- glassy O-Hf (33.3 at.% Hf, balance O), Bi atom occupying a Hf site, arithmetic mean over sites: HSE06 hybrid DFT (remark: this method failed its lab check; a learned potential made the glass) transition level above valence band (+1/0) 1.83 eV, transition level below conduction band (+1/0) 3.79 eV, transition level above valence band (0/-1) 1.47 eV, transition level below conduction band (0/-1) 4.15 eV, transition level above valence band (-1/-2) 4.90 eV, transition level below conduction band (-1/-2) 0.72 eV
- Ti4Nb2In3 (C2/m, no. 12): r2SCAN meta-GGA mean Bader charge (Ti) 0.68 e, mean Bader charge (Nb) 0.07 e, mean Bader charge (In) -0.96 e
- Ag2PdCr2O6 (C2/m, no. 12): r²SCAN+U field gradient Vzz (Ag) -18.2 ×10²¹ V/m², field gradient's asymmetry (Ag) 0.03, field gradient Vzz (Cr) 2.12 ×10²¹ V/m², field gradient's asymmetry (Cr) 0.47, quadrupole coupling size (Cr) 7.68 MHz, highest NQR line (Cr) 3.98 MHz
- Au4Ga3Pb3 (P3m1, no. 156): revTPSS (remark: doubtful: it includes the strain energy of another functional's geometry) formation energy 0.0 eV/atom
- La3RuTl (P63/m): r2SCAN meta-GGA nearest neighbours (La–Ru) 2.81 Å, nearest neighbours (La–Tl) 3.53 Å
- ordered MgS0.8Te0.2 (I-4m2, no. 119), +0.75% biaxial strain parallel to (001): DFT (PBEsol) lowest optical phonon at the zone centre (negative if imaginary) 48.84 cm⁻¹
- Mg2Tl (P-62m, no. 189): r2SCAN meta-GGA electrons per atom (filled shells, Tl 6s) 1.7, band centre from the Fermi level (filled shells, Tl 6s) -7.06 eV, electrons per atom (filled shells, Tl 6p) 3.6, band centre from the Fermi level (filled shells, Tl 6p) -2.43 eV
- Pd2Cu3Zn3 (Pmmm): r2SCAN meta-GGA elastic constant (C44) 76.6 GPa, elastic constant (C55) 81.1 GPa, elastic constant (C66) 72.0 GPa